crystal; space group; case; method; remark; result
tetragonal Na2CaMgAs2; No. 115; -; BLYP; -; cell volume per atom 28 Å3/atom
triclinic Pd4PtNiGe3; No. 1; neutral Ge-site vacancy (site 1 of 3), 27-atom supercell, referenced to the pure elements; r2SCAN+SOC; doubtful: it includes the strain energy of another functional's geometry; formation enthalpy 2.3 eV
orthorhombic CrCl2; No. 58; -; r2SCAN+U; -; "Cr-projected ⟨ω_ph⟩ 176 cm⁻¹; Cl-projected ⟨ω_ph⟩ 176 cm⁻¹"
rhombohedral Sr4RuO6; No. 167; -; r2SCAN; -; "ab-plane effective electron mass 6.7 mₑ; effective mass of electrons along the crystallographic c axis 8.5 mₑ"